We ran r2SCAN+U+rVV10 shifted to the HSE06 gap on Sr3VBr8 (C222) and found that its onset of direct absorption at 1 per μm is 5.26 eV, its theoretical onset above band gap is 1.04 eV, its onset of direct absorption at 10 per μm is 6.29 eV, its direct absorption at 589 nm is 0.00 per μm and its efficiency of an ideal solar cell 0.5 μm thick by direct absorption is 0.0 %. We ran r2SCAN+rVV10 shifted to the HSE06 gap on Cd2Cl3F (C2/m) and found that its onset of direct absorption at 1 per μm is 5.14 eV, its theoretical onset above band gap is 0.23 eV, its onset of direct absorption at 10 per μm is 5.99 eV, its direct absorption at 589 nm is 0.00 per μm and its efficiency of an ideal solar cell 0.5 μm thick by direct absorption is 0.0 %. We ran r2SCAN shifted to the HSE06 gap on Ag2ZrF8 (P-3m1) and found that its onset of direct absorption at 1 per μm is 2.79 eV, its theoretical onset above band gap is 0.01 eV, its onset of direct absorption at 10 per μm is 2.79 eV, its direct absorption at 589 nm is 0.00 per μm and its efficiency of an ideal solar cell 0.5 μm thick by direct absorption is 7.3 %. When AcRh(AsO4)2 (C2/m) is calculated with r2SCAN shifted to the HSE06 gap, the onset of direct absorption at 1 per μm is 4.32 eV, the theoretical onset above band gap is 0.96 eV, the onset of direct absorption at 10 per μm is 4.96 eV, the direct absorption at 589 nm is 0.00 per μm and the efficiency of an ideal solar cell 0.5 μm thick by direct absorption is 0.2 %. We ran r2SCAN+rVV10 shifted to the HSE06 gap on CsTlCaCl6 (P312) and found that its onset of direct absorption at 1 per μm is 3.97 eV, its theoretical onset above band gap is 0.17 eV, its onset of direct absorption at 10 per μm is 4.11 eV, its direct absorption at 589 nm is 0.00 per μm and its efficiency of an ideal solar cell 0.5 μm thick by direct absorption is 0.1 %. When C22H30Cl4N8Pd (P-1) is calculated with r2SCAN+rVV10 shifted to the HSE06 gap, the onset of direct absorption at 1 per μm is 4.68 eV, the theoretical onset above band gap is 1.02 eV, the onset of direct absorption at 10 per μm is 4.71 eV, the direct absorption at 589 nm is 0.00 per μm and the efficiency of an ideal solar cell 0.5 μm thick by direct absorption is 0.0 %. When Cu5(SeO3)4Cl2 (P21/c) is calculated with r2SCAN shifted to the HSE06 gap, the onset of direct absorption at 1 per μm is 3.42 eV, the theoretical onset above band gap is 0.03 eV, the onset of direct absorption at 10 per μm is 3.58 eV, the direct absorption at 589 nm is 0.00 per μm and the efficiency of an ideal solar cell 0.5 μm thick by direct absorption is 1.6 %. When Cu2(CH4N2S)(CN)2 (P21) is calculated with r2SCAN shifted to the HSE06 gap, the onset of direct absorption at 1 per μm is 3.61 eV, the theoretical onset above band gap is 0.42 eV, the onset of direct absorption at 10 per μm is 4.23 eV, the direct absorption at 589 nm is 0.00 per μm and the efficiency of an ideal solar cell 0.5 μm thick by direct absorption is 0.7 %. When Cs2ThBr4Cl2 (C2/m) is calculated with r2SCAN+rVV10 shifted to the HSE06 gap, the onset of direct absorption at 1 per μm is 5.59 eV, the theoretical onset above band gap is 0.21 eV, the onset of direct absorption at 10 per μm is 5.65 eV, the direct absorption at 589 nm is 0.00 per μm and the efficiency of an ideal solar cell 0.5 μm thick by direct absorption is 0.0 %. We ran r2SCAN+rVV10 shifted to the HSE06 gap on C3H10NO3P (P21) and found that its onset of direct absorption at 1 per μm is 7.70 eV, its theoretical onset above band gap is 0.23 eV, its onset of direct absorption at 10 per μm is 8.46 eV, its direct absorption at 589 nm is 0.00 per μm and its efficiency of an ideal solar cell 0.5 μm thick by direct absorption is 0.0 %. When Cs2SbI5 (I4mm) is calculated with r2SCAN+rVV10 shifted to the HSE06 gap, the onset of direct absorption at 1 per μm is 2.90 eV, the theoretical onset above band gap is 0.27 eV, the onset of direct absorption at 10 per μm is 2.95 eV, the direct absorption at 589 nm is 0.00 per μm and the efficiency of an ideal solar cell 0.5 μm thick by direct absorption is 5.2 %. We ran r2SCAN+rVV10 shifted to the HSE06 gap on RbInThCl6 (P-31c) and found that its onset of direct absorption at 1 per μm is 4.23 eV, its theoretical onset above band gap is 0.04 eV, its onset of direct absorption at 10 per μm is 4.64 eV, its direct absorption at 589 nm is 0.00 per μm and its efficiency of an ideal solar cell 0.5 μm thick by direct absorption is 0.0 %.